First-principles data

| Crystal | Symmetry | Case | Method | Cutoff frequency for 50% of the phonon heat transport in 100 nm grains [1/cm] | Cutoff frequency for 90% of the phonon heat transport in 100 nm grains [1/cm] |
|---|---|---|---|---|---|
| MgNb₄O₁₀ | No. 1 | at 600 K | DFT-r2SCAN | 78 | 260 |
| Sr2Bi2Te5 | P-3m1 | at 600 K | r2SCAN+rVV10 | 36 | 89 |
| YRhF₆ | No. 148 | at 600 K | DFT-r2SCAN | 47 | 235 |
| PdTiTeO₆ | No. 163 | at 300 K | DFT-r2SCAN | 83 | 224 |
| CaCoN | No. 131 | at 300 K | DFT-r2SCAN | 157 | 321 |
| NbIrSn | No. 216 | at 600 K | DFT-r2SCAN | 88 | 182 |
| LiSr₂CoN₂ | No. 136 | at 300 K | DFT-r2SCAN | 83 | 150 |
| SrGeV₂O₈ | No. 15 | at 300 K | DFT-r2SCAN | 63 | 362 |